First-principles data

Compound & Symmetry & Functional & Result \\
\hline
AlMnW & #107 & r2SCAN & lowest zone-center optical phonon frequency (negative if imaginary) 221.5 cm-1 \\
CsZnGaF6 & P312 & PBEsol & lowest zone-center optical phonon frequency (negative if imaginary) 56.62 cm-1; mean clamped-ion dielectric constant 2.132; long-wavelength index of refraction (isotropic average) 1.460; n$_e$ − n$_o$ -0.025 \\